Calculated properties

[r²SCAN+rVV10] C14H10N2O (P-1): elastic constant (C44) = 3.6 GPa, elastic constant (C55) = 10.2 GPa, elastic constant (C66) = 7.5 GPa, elastic constant (C14) = -0.7 GPa, elastic constant (C15) = -8.6 GPa, elastic constant (C16) = -0.4 GPa
[rVV10] C3IN (P2_1/m), with the lattice vectors of C3BrN: lowest optical phonon at the zone centre (negative if imaginary) = 52.81 cm⁻¹
[GGA-PBEsol] Ge4PbC3 (P3m1): elastic constant C33 = 247.5 GPa, elastic constant C44 = 44.75 GPa, Poisson's ratio (Hill average) = 0.295, longitudinal speed of sound in a polycrystal = 4.859 km/s, transverse speed of sound in a polycrystal = 2.621 km/s, elastic Debye temperature = 344.6 K
[r²SCAN+U] FeGeSbO6 (P4_2nm): lowest optical vibration at Γ = 126 cm⁻¹
[r²SCAN] MgGa5 (Cmmm): reflectance (450 nm) = 91 %, reflectance (550 nm) = 91 %, reflectance (633 nm) = 91 %, reflectance (650 nm) = 91 %
[r²SCAN] Pd5Si (C2/m): shear modulus = 47 GPa, Young's modulus = 129 GPa
[r²SCAN] intermetallic MgTaRuCu (P4_2/mmc): density = 10.21 g/cm³, mean distance to the nearest neighbour = 2.697 Å
[r²SCAN+U] Tl2Ra2Ca2Cu3O10 (Imm2): states at the Fermi level per eV per atom of its element (Tl 6s) = 0.029, states at the Fermi level per eV per atom of its element (Tl 6p) = 0.006, states at the Fermi level per eV per atom of its element (Ra 6d) = 0.001, states at the Fermi level per eV per atom of its element (Ca 3d) = 0.001, states at the Fermi level per eV per atom of its element (Cu 3d) = 0.020, states at the Fermi level per eV per atom of its element (O 2p) = 0.039
[r²SCAN] intermetallic Ag3AuZn4 (I4/mmm): unscreened plasma energy of free electrons = 8.93 eV, least unscreened plasma energy over polarisations = 8.83 eV, lowest plasmon = 10.26 eV, plasmonic quality −ε1/ε2 at 633 nm = 1.5, sunlight absorbed by an opaque piece = 17 %, daylight through a 10 nm film = 35 %
[r²SCAN] Rb3Y2PuO6 (C2/m): energy above hull = 11 meV/atom, cohesive energy = 5.42 eV/atom, density = 6.10 g/cm³, formation energy with spin-orbit coupling = -2.853 eV/atom
[PET-MAD-S 1.6 (machine-learned potential)] Na2InGaTe4 (sodium indium gallium telluride) (I-42m): lowest optical phonon at the zone centre (negative if imaginary) = 43.22 cm⁻¹
[r²SCAN+rVV10] C10H9ClN4S (P-1): bulk modulus = 11 GPa
[r²SCAN+SOC] TaNb3V4O20 (tantalum niobium vanadium oxide) (Pm), holes: Seebeck coefficient at 300 K (doping 1e+18 per cm³) = 683 μV/K, Seebeck coefficient at 300 K (doping 1e+19 per cm³) = 484 μV/K, Seebeck coefficient at 300 K (doping 1e+20 per cm³) = 288 μV/K, Seebeck coefficient at 300 K (doping 1e+21 per cm³) = 106 μV/K
[r²SCAN] Li3CeSe3 (R-3): mean Bader charge (Li) = 0.88 e, mean Bader charge (Ce) = 1.81 e, mean Bader charge (Se) = -1.49 e
[r²SCAN] intermetallic Ru2Rh3Pt (Cmcm): interband ε2 (0.5 eV) = 233, interband ε2 (0.75 eV) = 139, interband ε2 (1 eV) = 103, interband ε2 (1.25 eV) = 81, interband ε2 (1.5 eV) = 62, interband ε2 (2 eV) = 33
[SG4] SnPbMg2Se2Te2 (P3m1), 2 + 2 superlattice: formation energy = -0.6 eV per atom
[r²SCAN] intermetallic HfNiAl (P-62m): formation energy = -0.7 eV per atom
[r²SCAN] intermetallic EuZn13 (Fm-3c): mean Bader charge (Eu) = 1.35 e, mean Bader charge (Zn) = -0.10 e
[r²SCAN+rVV10] CsPdH (Cmcm): electron mass (along a) = 0.60 m_e, electron mass (along b) = 0.64 m_e, electron mass (along c) = 2.3 m_e
[r²SCAN+SOC] Hg4Te2SeS (I-42m) (remark: The undoped crystal's own electrons and holes change the coefficient by 10 μV/K or more up to 10¹⁹ per cm³ at 300 K, up to 10²⁰ at 600 K and up to 10²⁰ at 900 K, and the second set's often at heavier doping and lower temperature too. Those values, of which some even have their sign reversed, hang on the gap, and on giving electrons and holes the same relaxation time. r2SCAN usually makes a gap too narrow. HSE06 gives these bands no gap): undoped conductivity over relaxation time (300 K) = 0.66 ×10¹⁸ per Ω m s, undoped conductivity over relaxation time (600 K) = 2.0 ×10¹⁸ per Ω m s, undoped conductivity over relaxation time (900 K) = 3.7 ×10¹⁸ per Ω m s
[r²SCAN] Zr5Ti7O24 (zirconium titanium oxide) (Pc): theoretical least direct gap = 3.58 eV
[HSE06+SOC] BaAgBiSe3 (barium silver bismuth selenide) (P2_1/m), electrons: Seebeck coefficient at 300 K (doping 1e+18 per cm³) = -436 μV/K, Seebeck coefficient at 300 K (doping 1e+19 per cm³) = -243 μV/K, Seebeck coefficient at 300 K (doping 1e+20 per cm³) = -77 μV/K, Seebeck coefficient at 300 K (doping 1e+21 per cm³) = -4 μV/K
[HSE06+D3(BJ)] TaMoS3Te (P3m1): formation energy = -1.0 eV per atom
[r²SCAN] Li3SbSSe3 (R3m): mean electron effective mass = 0.65 electron masses
[r²SCAN] Au6ZnGe2 (C2/m): elastic constant (C46) = -9.7 GPa
[r²SCAN-L] MgAlB4 (P6/mmm), 2 + 2 superlattice: volume = 9 Å³ per atom
[r²SCAN+U+rVV10] MnSn3Br6Cl2 (C2/m): nearest neighbours (Mn–Br) = 2.69 Å, nearest neighbours (Sn–Cl) = 2.83 Å
[HSE06+SOC] Al2CS (I-42d), holes: Seebeck coefficient at 600 K (doping 1e+18 per cm³) = 729 μV/K, Seebeck coefficient at 600 K (doping 1e+19 per cm³) = 531 μV/K, Seebeck coefficient at 600 K (doping 1e+20 per cm³) = 336 μV/K, Seebeck coefficient at 600 K (doping 1e+21 per cm³) = 163 μV/K
[MS-B86bl] intermetallic Hf2Pb (I4/mcm): density of states within about 0.4 eV of the Fermi level = 0.448 states/eV per atom
[HSE] Cu2FeV3(PO4)6 (P1): theoretical band gap = 0.1 eV
[r²SCAN+rVV10] Sr2PdAs2 (C2/m): nearest neighbours (Pd–As) = 2.45 Å, nearest neighbours (Sr–As) = 3.16 Å
[r²SCAN+U] Sr4AlMoO8 (strontium aluminum molybdenum oxide) (Cmmm): net magnetic moment = 0.0 μB per atom